Computed values

We ran r2SCAN on VZn2 (Cmcm) (remark: The state that began with all its spins parallel has moments of quite other sizes, and lies 110 meV per spin above this order in r2SCAN, which is far less than in the model. So its spins don't follow the model, and none of these values can be relied on) and found that its Neel temperature is 558 K, its mean field temperature is 1010 K, its Curie Weiss temperature is -897 K, its magnon bandwidth is 423 meV and its fastest magnon speed is 110 km/s.
We ran r²SCAN+U on CuMnP2O7 (C2) and found that its Neel temperature is 59 K, its mean field temperature is 119 K, its Curie Weiss temperature is -37 K, its magnon bandwidth is 71 meV, its fastest magnon speed is 4.7 km/s and its slowest magnon speed is 0.22 km/s.
We ran r²SCAN+U on ZnCrRhO4 (Imma) and found that its Neel temperature is 12 K, its mean field temperature is 52 K and its Curie Weiss temperature is -47 K.
When TlPd2F5 (Imma) is calculated with r2SCAN, the Neel temperature is 43 K, the mean field temperature is 96 K and the Curie Weiss temperature is -59 K.
When AuCrO4 (P21/m) is calculated with r²SCAN+U, the Neel temperature is 6.0 K, the mean field temperature is 23 K, the Curie Weiss temperature is -17 K, the magnon bandwidth is 69 meV and the fastest magnon speed is 37 km/s.
We ran r2SCAN on Ti2CoIr2PdAl2 (P-4m2) and found that its Neel temperature is 352 K, its mean field temperature is 450 K, its Curie Weiss temperature is 366 K and its magnon bandwidth is 279 meV.
We ran r²SCAN+U on CsCoInF6 (Imma) and found that its Neel temperature is 8.8 K, its mean field temperature is 30 K, its Curie Weiss temperature is -29 K, its magnon bandwidth is 5.1 meV, its fastest magnon speed is 2.8 km/s and its slowest magnon speed is 0.66 km/s.
When orthorhombic BaVS3 (Cmc21) is calculated with r2SCAN, the Neel temperature is 36 K, the mean field temperature is 124 K and the Curie Weiss temperature is 118 K. Experiment gives BaVS3 (P63/mmc) a Néel temperature of 30 K.
When RhTi2Te4 (C2/m) is calculated with r2SCAN, the Neel temperature is 150 K, the mean field temperature is 223 K, the magnon bandwidth is 174 meV and the fastest magnon speed is 48 km/s.
We ran r²SCAN+U on LaCuMgFeO6 (Pc) and found that its Neel temperature is 49 K, its mean field temperature is 77 K, its Curie Weiss temperature is -0.71 K, its magnon bandwidth is 15 meV, its fastest magnon speed is 4.2 km/s and its slowest magnon speed is 1.7 km/s.
When AgZn2F6 (P42/mnm) is calculated with r2SCAN, the Neel temperature is 3.3 K, the mean field temperature is 44 K and the Curie Weiss temperature is -50 K.
We ran r²SCAN+U+rVV10 on FeAl2Cl8 (C2/m) and found that its Neel temperature is 1.3 K, its mean field temperature is 1.8 K, its Curie Weiss temperature is -1.9 K, its magnon bandwidth is 0.24 meV, its fastest magnon speed is 0.17 km/s and its slowest magnon speed is 0.10 km/s.
When BaCu3Ti4O12 (Im-3) is calculated with r²SCAN+U, the Neel temperature is 11 K, the mean field temperature is 15 K, the Curie Weiss temperature is -5.1 K, the magnon bandwidth is 12 meV and the fastest magnon speed is 3.2 km/s.
When SrNi4O8 (R-3m) is calculated with r²SCAN+U, the Neel temperature is 3.6 K, the mean field temperature is 6.5 K, the Curie Weiss temperature is -13 K and the magnon bandwidth is 2.5 meV.
When Mn(BH4)2 (I41/acd) is calculated with r2SCAN, the Neel temperature is 99 K, the mean field temperature is 147 K, the Curie Weiss temperature is -158 K, the magnon bandwidth is 16 meV and the fastest magnon speed is 7.4 km/s.
When PdRuO4 (P21/c) is calculated with r2SCAN, the Neel temperature is 317 K, the mean field temperature is 445 K, the Curie Weiss temperature is -331 K, the magnon bandwidth is 171 meV, the fastest magnon speed is 65 km/s and the slowest magnon speed is 35 km/s.
We ran r²SCAN+U on BaLaCoNbO6 (P1) and found that its Neel temperature is 14 K, its mean field temperature is 18 K, its Curie Weiss temperature is -21 K, its magnon bandwidth is 3.4 meV, its fastest magnon speed is 2.5 km/s and its slowest magnon speed is 1.9 km/s.
We ran r²SCAN+U on NaBaFe2F9 (P21/c) and found that its Neel temperature is 19 K, its mean field temperature is 162 K and its Curie Weiss temperature is -167 K.
When CaAgZnF6 (P42nm) is calculated with r2SCAN, the Neel temperature is 2.5 K, the mean field temperature is 24 K and the Curie Weiss temperature is -28 K.
When Sr11Os4O24 (C2/c) is calculated with r2SCAN, the Neel temperature is 27 K, the mean field temperature is 50 K, the Curie Weiss temperature is -3.1 K, the magnon bandwidth is 22 meV, the fastest magnon speed is 6.5 km/s and the slowest magnon speed is 4.3 km/s.
We ran r²SCAN+U on Li4FeSbTe2O12 (P1) and found that its Neel temperature is 29 K, its mean field temperature is 52 K, its Curie Weiss temperature is -46 K, its magnon bandwidth is 5.7 meV, its fastest magnon speed is 3.4 km/s and its slowest magnon speed is 0.83 km/s.
When FeGeSbO6 (P-31c) is calculated with r²SCAN+U, the Neel temperature is 58 K, the mean field temperature is 75 K, the Curie Weiss temperature is -83 K, the magnon bandwidth is 8.2 meV, the fastest magnon speed is 5.4 km/s and the slowest magnon speed is 4.0 km/s.
When CuSn(BO3)2 (P-1) is calculated with r²SCAN+U, the Neel temperature is 4.3 K, the mean field temperature is 6.0 K, the Curie Weiss temperature is -0.28 K, the magnon bandwidth is 4.6 meV, the fastest magnon speed is 1.6 km/s and the slowest magnon speed is 0.46 km/s.
We ran r²SCAN+U on Zn3MnO4 (I-42m) and found that its Neel temperature is 3.4 K, its mean field temperature is 9.0 K, its Curie Weiss temperature is -0.48 K, its magnon bandwidth is 1.4 meV and its fastest magnon speed is 0.38 km/s.